Simulation summary

At the r²SCAN with the coupling to phonons level, Pt₂SrSi (R-3m) shows an electronic heat capacity coefficient γel (r2SCAN functional) of 6.61 mJ/(mol K²).

According to r²SCAN with the coupling to phonons, Mo₂Zr₂C₃ (R-3m) has an electronic heat capacity coefficient γel (r2SCAN functional) of 12.82 mJ/(mol K²).